DFT results

At the PET-OMat-S (machine-learned potential) level, the Y-Pt-In-Ga compound Y₂Pt₄InGa (space group P3̄m1) shows a unit cell volume of 158.9 Å³ and a number of formula units Z of 1.

According to EAM (force field), face-centered cubic Mo has a volume of the unit cell of 69.90 Å³ and a number of atoms in the cell of 4.

According to DFT (r2SCAN), the Ti-Ni-In compound Ti₂Ni₂In (space group P4/mbm) has a cell volume V of 147.3 Å³ and a number of formula units Z of 2.

At the SevenNet-l3i5+D3(BJ) (machine-learned potential) level, alpha-Bi₂SeO₅ (space group Aem2) shows a unit-cell volume of 1021 Å³, a number of atoms in the cell of 64 and a volume per atom of 15.95 Å³.

According to DFT-PBEsol, HfZrN₂ (hafnium zirconium nitride) (space group P6̄m2) has a unit-cell volume of 46.34 Å³, a number of formula units Z of 1 and a volume per atom of 11.58 Å³.

According to r²SCAN+rVV10, MgZn₂Se₃ (magnesium zinc selenide) (space group Cc) has a volume of the unit cell (24 atoms) of 566.4 Å³.

According to DFT (r2SCAN), Sc₆Sb₂TeSe₃ (space group C2/m) has a unit-cell volume of 547.7 Å³ and a number of formula units Z of 2.

According to DFT (r2SCAN), the Hf-V-Ga compound Hf₂VGa₂ (space group P4/mbm) has a conventional cell volume of 178.4 Å³ and a number of formula units Z of 2.

At the DFT (r2SCAN) level, MgS (space group P63mc) shows a unit cell volume (12 atoms) of 272.3 Å³.

According to DFT (LDA), Zn2PBr (space group R3m) has a cell volume (hexagonal axes) of 263.2 Å³, a number of atoms in the cell of 12 and a volume per atom of 21.93 Å³.

At the DFT (r2SCAN) level, Li3Zr3N5 (space group R3m) shows a cell volume (hexagonal axes, Z = 3) of 377.2 Å³.

At the DFT (r2SCAN) level, the Co-Pt-Al compound CoPtAl₂ (space group Fm3̄m) shows a unit cell volume of 210.9 Å³ and a number of atoms in the cell of 16.

According to HSEsol, K₂CuNbSe₄ (potassium copper niobium selenide) (space group Fddd) has a conventional cell volume (Z = 8) of 1825 Å³.

At the hybrid DFT (HSE06) level, the La-Pt-Zn-Ag compound La₂Pt₄ZnAg₃ (space group C222) shows a unit-cell volume (20 atoms) of 412.7 Å³.

At the DFT (r2SCAN) level, MnCaSiS₄ (space group Cmcm) shows a volume of the conventional unit cell (28 atoms) of 636.7 Å³.

At the r²SCAN+rVV10 level, TaRuP (tantalum ruthenium phosphide) (space group Pnma) shows a unit cell volume (Z = 4) of 166.3 Å³.

According to hybrid DFT (HSE06), Mn₂GeWO₆ (space group P2₁/c) has a unit cell volume (Z = 2) of 206.4 Å³.

At the DFT-PBEsol level, CdI2Cl (space group C2) shows a unit cell volume (16 atoms) of 638.3 Å³.

At the GFN1-xTB (tight binding) level, In₅As₄Sb (space group I4̄m2) shows a cell volume V of 588.1 Å³ and a number of formula units Z of 2.

At the r²SCAN+rVV10 level, Li₂ZnSnSe₄ (lithium zinc tin selenide) (space group I4̄) shows a unit cell volume of 389.4 Å³, a number of formula units Z of 2 and a volume per atom of 24.34 Å³.

According to optB88-vdW, VGe2 (space group Fddd) has a unit-cell volume of 358.8 Å³ and a number of formula units Z of 8.

According to DFT (LDA), RhPdP (space group P4/nmm) has a unit cell volume (Z = 2) of 82.96 Å³.

At the rigid-ion Morse (force field) level, MgZn3O4 (space group P-43m) shows a cell volume V of 94.14 Å³ and a number of formula units Z of 1.

According to MACE-MPA-0 (machine-learned potential), wurtzite InP (space group P63mc) has a unit cell volume of 106.7 Å³ and a number of atoms in the cell of 4.